Simulation summary

formula	space group	functional	result
Cs2U3O8(TeO3)2	P-1	DFT (r2SCAN)	occupation n_5s per Te atom 1.3; centre of gravity of the occupied Te 5s states with respect to the top of the valence band -8.24 eV; occupation n_5p per Te atom 1.9; centre of gravity of the occupied Te 5p states with respect to the top of the valence band -4.20 eV; occupation n_2p per O atom 4.6; centre of gravity of the occupied O 2p states with respect to the top of the valence band -2.39 eV
monoclinic As$_2$PdSc$_6$Se$_3$	C2/m	DFT (r2SCAN)	occupation n_3d per Sc atom 1.9; E$_F$-referenced center of mass of the occupied Sc 3d partial DOS -2.88 eV; occupation n_4d per Pd atom 9.3; E$_F$-referenced center of mass of the occupied Pd 4d partial DOS -3.65 eV; occupation n_4s per As atom 1.6; E$_F$-referenced center of mass of the occupied As 4s partial DOS -11.52 eV
monoclinic Co$_2$Te$_3$V	P2$_1$/m	r2SCAN+rVV10	occupation n_3d per Co atom 7.8; E$_F$-referenced center of mass of the occupied Co 3d partial DOS -2.33 eV; occupation n_3d per V atom 3.9; E$_F$-referenced center of mass of the occupied V 3d partial DOS -1.88 eV; occupation n_5s per Te atom 1.8; E$_F$-referenced center of mass of the occupied Te 5s partial DOS -11.56 eV
orthorhombic Au$_2$Ir$_2$La$_5$	Cmce	DFT (r2SCAN)	occupation n_5d per Au atom 9.6; E$_F$-referenced center of mass of the occupied Au 5d partial DOS -5.02 eV
cubic C (carbon)	Fd-3m	DFT (r2SCAN)	occupation n_2p per C atom 2.8; centre of gravity of the occupied C 2p states with respect to the top of the valence band -6.91 eV
MnSn2F6	C2/c	r2SCAN+U+rVV10	occupation n_3d per Mn atom 5.1; centre of gravity of the occupied Mn 3d states with respect to the top of the valence band -2.03 eV; occupation n_5s per Sn atom 1.8; centre of gravity of the occupied Sn 5s states with respect to the top of the valence band -3.43 eV; occupation n_5p per Sn atom 0.8; centre of gravity of the occupied Sn 5p states with respect to the top of the valence band -3.87 eV
tetragonal CuIrSn$_4$	I4/mcm	DFT (r2SCAN)	occupation n_5p per Sn atom 2.6; E$_F$-referenced center of mass of the occupied Sn 5p partial DOS -4.22 eV
monoclinic Cl$_6$NaSbTl$_2$	P2$_1$/c	r2SCAN+rVV10	occupation n_3p per Cl atom 5.5; centre of gravity of the occupied Cl 3p states with respect to the top of the valence band -2.22 eV
SrPtZn2Ga	Imm2	DFT (r2SCAN)	occupation n_5d per Pt atom 9.3; E$_F$-referenced center of mass of the occupied Pt 5d partial DOS -3.18 eV; occupation n_3d per Zn atom 10; E$_F$-referenced center of mass of the occupied Zn 3d partial DOS -7.44 eV; occupation n_4s per Ga atom 1.5; E$_F$-referenced center of mass of the occupied Ga 4s partial DOS -6.55 eV
monoclinic Co$_2$La$_3$Ni$_4$	C2/m	DFT (r2SCAN)	occupation n_5d per La atom 2.3; E$_F$-referenced center of mass of the occupied La 5d partial DOS -2.33 eV; occupation n_4f per La atom 0.2; E$_F$-referenced center of mass of the occupied La 4f partial DOS -1.69 eV; occupation n_3d per Co atom 7.8; E$_F$-referenced center of mass of the occupied Co 3d partial DOS -2.22 eV
orthorhombic F$_6$GaIn$_3$	Fmmm	DFT (r2SCAN)	occupation n_5s per In atom 1.7; centre of gravity of the occupied In 5s states with respect to the top of the valence band -2.02 eV; occupation n_5p per In atom 0.5; centre of gravity of the occupied In 5p states with respect to the top of the valence band -3.88 eV; occupation n_4s per Ga atom 0.4; centre of gravity of the occupied Ga 4s states with respect to the top of the valence band -7.58 eV
orthorhombic C$_6$H$_5$IO	P2$_1$2$_1$2$_1$	r2SCAN+rVV10	occupation n_2p per C atom 2.8; centre of gravity of the occupied C 2p states with respect to the top of the valence band -4.69 eV; occupation n_1s per H atom 0.6; centre of gravity of the occupied H 1s states with respect to the top of the valence band -6.11 eV; occupation n_2p per O atom 4.7; centre of gravity of the occupied O 2p states with respect to the top of the valence band -5.40 eV